First-principles data

With r2SCAN, we obtain for LaNiGeSi2 [No. 107] a density of electronic states at εF of 0.21 per eV per atom. With r2SCAN, we obtain for Zr2Pd4Zn3 [C2/m] a density of electronic states at εF of 0.35 per eV per atom. Calculations on Y4Co3Al16 [P4/mmm] with r2SCAN yield a density of electronic states at εF of 0.21 per eV per atom. With r2SCAN, we obtain for ScZr4Rh [No. 12] a density of electronic states at εF of 0.73 per eV per atom.